First-principles data

Calculations on RuCoNi (P21/m) with MACE-MPA-0 (machine-learned potential) yield a unit-cell volume of 72.53 Å³, a number of atoms in the cell of 6 and a volume per atom of 12.09 Å³.
Calculations on Y11TcF36 (P1) with DFT-r2SCAN yield a unit-cell volume (48 atoms) of 550.6 Å³ and a volume per atom of 11.47 Å³.
Calculations on CoTeBr (Pmmn) with rVV10 yield a unit-cell volume of 143.2 Å³, a number of atoms in the cell of 6 and a volume per atom of 23.87 Å³.
With DFT-PBEsol, we obtain for Sr2RuTlO6 (Fm-3m) (remark: not the ground state) a unit-cell volume (Z = 4) of 547.6 Å³ and a volume per atom of 13.69 Å³.
With DFT-r2SCAN, we obtain for CuAlP2S6 (R3) a unit-cell volume (hexagonal axes) of 621.3 Å³ and a number of formula units Z of 3.
With DFT-PBE, we obtain for Mn3Pd (Pm-3m) a unit-cell volume (4 atoms) of 54.24 Å³ and a volume per atom of 13.56 Å³.
Calculations on Sn2Si2CGe3 (R3m) with DFT-PBEsol yield a unit-cell volume (hexagonal axes, 24 atoms) of 515.1 Å³ and a volume per atom of 21.46 Å³.
Calculations on ZrTiGe2 (R-3m) with DFT-r2SCAN yield a unit-cell volume (hexagonal axes) of 226.4 Å³ and a number of atoms in the cell of 12.
Calculations on Fe3Cl8 (P1) with DFT-r2SCAN yield a unit-cell volume (11 atoms) of 269.3 Å³ and a volume per atom of 24.48 Å³.
With DFT (LDA), we obtain for Na2Ca2AsP (P-4m2) a unit-cell volume of 152.4 Å³ and a number of formula units Z of 1.
Calculations on Ba2PdSn3 (P6/mmm) with DFT-r2SCAN yield a unit-cell volume of 395.3 Å³ and a number of atoms in the cell of 12.
With DFT-r2SCAN, we obtain for PbSi6C3Ge4 (R3m) a unit-cell volume (hexagonal axes, 42 atoms) of 736.5 Å³.
Calculations on LaScO3 (P3m1) with PET-OMat-S (machine-learned potential) yield a unit-cell volume (5 atoms) of 70.89 Å³.
Calculations on Mg2Zr5O12 (P1) with DFT-r2SCAN yield a unit-cell volume (Z = 1) of 219.8 Å³.
With DFT-r2SCAN, we obtain for Sc2AlP3 (P-6m2) a unit-cell volume of 110.0 Å³ and a number of formula units Z of 1.
With DFT-PBE, we obtain for TaGeSi (P3212) a unit-cell volume of 139.8 Å³ and a number of atoms in the cell of 9.
Calculations on Y3RuI3 (P21/m) with r²SCAN+rVV10 yield a unit-cell volume (14 atoms) of 441.4 Å³.
Calculations on FePtCo (Imm2) with DFT-PBE yield a unit-cell volume of 78.41 Å³ and a number of formula units Z of 2.
With DFT-HSE06, we obtain for Ca3MgGe6 (Pm) a unit-cell volume (Z = 1) of 267.0 Å³.
With MACE-MPA-0 (machine-learned potential), we obtain for Ti4ZnInP2 (P-6m2) a unit-cell volume of 138.6 Å³, a number of formula units Z of 1 and a volume per atom of 17.32 Å³.
Calculations on beta-ZrSi (Cmcm) with DFT-r2SCAN yield a unit-cell volume of 141.0 Å³ and a number of atoms in the cell of 8.
With MACE-MPA-0 (machine-learned potential), we obtain for CaAlAg4 (F-43m) a unit-cell volume (Z = 4) of 495.7 Å³ and a volume per atom of 20.65 Å³.
With DFT-PBEsol, we obtain for TiRhCoGa (F-43m) (remark: not the ground state) a unit-cell volume of 207.8 Å³, a number of formula units Z of 4 and a volume per atom of 12.99 Å³.
Calculations on Ga2B2N3P (P3m1) with rev-vdW-DF2 yield a unit-cell volume (8 atoms) of 97.81 Å³.